DFT results

1. I-42d CuInTe2(103) on I-42d AgGaTe2(103), fit 2: r2SCAN+rVV10 with dielectric-dependent hybrid r2SCAN band edges (remark: not checked against measurements) valence band offset ΔE_v (positive if lower in AgGaTe₂) 0.30 eV, conduction band offset ΔE_c (positive if lower in AgGaTe₂) -0.07 eV
2. Y2MgZn4Al3 (P-4m2): r2SCAN shear elastic modulus 44.2 GPa, elastic modulus 111 GPa, Poisson's coefficient ν 0.26, ρ 4.78 g/cc, modulus of hydrostatic compression 76.9 GPa, A^U 0.27
3. NaCl-type NpP(111) slab, outermost layer half a plane of P, subsurface Np: r2SCAN E_surf 1.5 J/m2
4. film of YRh₂(111) on hexagonal boron nitride (0001): r2SCAN+rVV10 (remark: this method failed a lab check: work of separation) ideal work of separation 0.970 J/m2
5. Zr₂PdAu₃ (P4mm, No. 99): r2SCAN formation energy -0.7 eV atom⁻¹
6. strontium germanate/sodium tantalate heterojunction on SrGeO₃(001): a dielectric-dependent hybrid with spin–orbit coupling valence band offset ΔE_v (positive if lower in NaTaO₃) 0.405 eV, calculated bandgap of SrGeO₃ 2.57 eV, calculated bandgap of NaTaO₃ 4.48 eV
7. CeFeCl₆ (C2/m, No. 12): r2SCAN+U+rVV10 5d-projected electron count per Ce site in the occupied bands 1.9, 4f-projected electron count per Ce site in the occupied bands 1.0, VBM-referenced center of mass of the occupied Ce 4f partial DOS -1.54 eV, 3d-projected electron count per Fe site in the occupied bands 6.2, VBM-referenced center of mass of the occupied Fe 3d partial DOS -3.63 eV, 3p-projected electron count per Cl site in the occupied bands 5.4
8. amorphous Ta₂O₅, nitrogen at the oxygen position (NO), site-averaged, E_F at the VBM, chemical potentials referenced to molecular N₂ and O₂: r2SCAN (remark: the same calculation in HSE06 failed its lab check; a learned potential made the glass) defect formation energy E_f in the +1 charge state 3.52 eV, defect formation energy E_f in the 0 charge state 5.03 eV, defect formation energy E_f in the -1 charge state 6.26 eV
9. K₃SbS₄ (Cmc2₁, No. 36): r2SCAN+rVV10 bulk modulus K 19 GPa
10. tetragonal BaO2 (I4/mmm), Si substituting for O, 1 in 16: GW (G0W0 from r2SCAN) calculated occupied-unoccupied gap 2.056 eV
11. scheelite-type ScVO4 (I41/a), Mo on V's site: r2SCAN with HSE06 band edges ZPL (h⁺ capture at q = 0) 3.15 eV
12. ScMnAl (Amm2, No. 38): r2SCAN magnetic moment per atom 0.5 μ_B/atom
13. Li₄BaSb₂ (R3̄m, No. 166): SevenNet-0+D3(BJ) (machine-learned potential) mean atomic volume 23 Å^3/atom
14. Cu2BeSiS4 (I-42m): r2SCAN total (electronic + ionic) dielectric constant 9
15. C₁₆H₁₁BrN₂O₃ (P1̄, No. 2): r2SCAN+rVV10 shifted to the HSE06 gap index of refraction at 589 nm for light polarized 3° from the c-axis 1.60, principal refractive index at 589 nm (axis close to the bc-plane normal) 2.07, index of refraction at 589 nm along a principal axis tilted 24° from b 2.17
16. ZrOs–3C-SiC(110) interface: r2SCAN interfacial energy 2.18 J/m2